Simulation summary

Within r2SCAN with HSE06 band edges, an Al-for-Si substitution in dibarium silicide [Pnma] (in the growth environment that most promotes this defect) is found to have a formation energy for EF in the middle of the band gap of 0.49 eV. Within r2SCAN with HSE06 band edges, a missing Ca atom in olivine-type dicalcium germanate (under growth conditions most conducive to the defect, on the 4a site at (0, 0, 0)) (remark: further charges may be stable) is found to have a formation energy for EF in the middle of the band gap of 2.22 eV. A Li-for-Ca substitution in Ca3AlP3 [Pnma] (Wyckoff position 4c at (0.27, 0.25, 0.29), growth conditions giving the defect its lowest formation energy) was studied in r2SCAN with HSE06 band edges, where its formation energy for EF in the middle of the band gap equals 0.62 eV. Within r2SCAN with HSE06 band edges, a Ti-on-Sn antisite in TiSn3O8 [Immm] (2b (0 0.5 0.5), allowed μi giving the lowest defect E_form) is found to have a formation energy for EF in the middle of the band gap of 0.00 eV. A Cr-for-Sb substitution in Bi3SbO7 [P-1] (under growth conditions most conducive to the defect, on the 1a site at (0, 0, 0)) was studied in r2SCAN with HSE06 band edges, where its formation energy for EF in the middle of the band gap equals 0.80 eV. A missing O atom in CaY2ZrO6 [R3] (9b (0.06 0.67 0.27), allowed μi giving the lowest defect E_form) was studied in r2SCAN with HSE06 band edges (remark: further charges may be stable), where its formation energy for EF in the middle of the band gap equals -0.18 eV. Within r2SCAN with HSE06 band edges, Li vacancy in Li3BN2 [P21/c] (site 4e at 0.25 0.51 0.12, in the growth that favours it most) (remark: further charges may be stable) is found to have a formation energy for EF in the middle of the band gap of 0.82 eV. A Ga-on-Sr antisite in Sr3Ga2O6 [I4/mmm] (under growth conditions most conducive to the defect, on the 2a site at (0, 0, 0)) was studied in r2SCAN with HSE06 band edges, where its formation energy for EF in the middle of the band gap equals 1.02 eV. A Sr-for-Ag substitution in CaAgSb [Pnma] (in the growth environment that most promotes this defect) was studied in r2SCAN with HSE06 band edges (remark: further charges may be stable), where its formation energy for EF in the middle of the band gap equals 2.08 eV. Within r2SCAN+rVV10 with HSE06 band edges, Ga vacancy in Ga2TeS2 [I41md] (in the growth that favours it most) is found to have a formation energy for EF in the middle of the band gap of 1.58 eV. An interstitial Mo atom in galena (lead monosulfide) (in the growth environment that most promotes this defect) was studied in r2SCAN+rVV10 with HSE06 band edges (remark: further charges may be stable), where its formation energy for EF in the middle of the band gap equals 2.99 eV. S vacancy in Ag2GaAlS4 [I-4] (in the growth that favours it most) was studied in r2SCAN with HSE06 band edges, where its formation energy for EF in the middle of the band gap equals 1.87 eV. Within r2SCAN+rVV10 with HSE06 band edges, a Pm-for-Sb substitution in ScSbSe3 [R3m] (in the growth environment that most promotes this defect) (remark: further charges may be stable) is found to have a formation energy for EF in the middle of the band gap of 0.36 eV. The Bi self-interstitial in orthorhombic bismuth orthotantalate (in the growth environment that most promotes this defect) was studied in r2SCAN with HSE06 band edges (remark: further charges may be stable), where its formation energy for EF in the middle of the band gap equals 2.25 eV. Within r2SCAN with HSE06 band edges, a N-for-O substitution in calcium bismuth tantalate [Cmc21] (8b (0.09 0.45 0.15), allowed μi giving the lowest defect E_form) is found to have a formation energy for EF in the middle of the band gap of 3.10 eV. A substitutional Br atom in trigonal tellurium (in the growth environment that most promotes this defect) was studied in r2SCAN+rVV10 with HSE06 band edges, where its formation energy for EF in the middle of the band gap equals 1.14 eV. An interstitial Na atom in zirconium(IV) oxide [Pca21] (in the growth environment that most promotes this defect) was studied in r2SCAN with HSE06 band edges (remark: further charges may be stable), where its formation energy for EF in the middle of the band gap equals 1.91 eV. Within r2SCAN with HSE06 band edges, a missing O atom in AgIr(SO4)2 [C2/m] (4i site at (0.29, 0, 0.89), under the growth conditions most favorable for the defect) (remark: further charges may be stable) is found to have a formation energy for EF in the middle of the band gap of 0.83 eV. Within r2SCAN with HSE06 band edges, a Mg-for-Ga substitution in Ga27As26N [P1] (under growth conditions most conducive to the defect, on the 1a site at (0.7, 0.38, 0.38)) is found to have a formation energy for EF in the middle of the band gap of 0.00 eV. P on N's site in Cs2Pd(N3)4 [P21/c] (site 4e at 0.16 0.68 0.63, in equilibrium with the phases into which the crystal would decompose) was studied in r2SCAN with HSE06 band edges (remark: further charges may be stable), where its formation energy for EF in the middle of the band gap equals 2.26 eV. A Zr-on-Sn antisite in ZrSnS3 [Pnma] (in the growth environment that most promotes this defect) was studied in r2SCAN+rVV10 with HSE06 band edges (remark: further charges may be stable), where its formation energy for EF in the middle of the band gap equals 1.11 eV. Within r2SCAN+rVV10 with HSE06 band edges, Fe on Al's site in Al2BiSb [I-42d] (in the growth that favours it most) is found to have a formation energy for EF in the middle of the band gap of 2.55 eV. Within r2SCAN with HSE06 band edges, interstitial Ge in γ-Ge3N4 [Fd-3m] (in equilibrium with the phases into which the crystal would decompose) (remark: further charges may be stable) is found to have a formation energy for EF in the middle of the band gap of 7.08 eV. A N-for-S substitution in dilanthanum trisulfide [Pnma] (Wyckoff position 4c at (0.15, 0.25, 0.78), growth conditions giving the defect its lowest formation energy) was studied in r2SCAN+rVV10 with HSE06 band edges, where its formation energy for EF in the middle of the band gap equals 1.97 eV.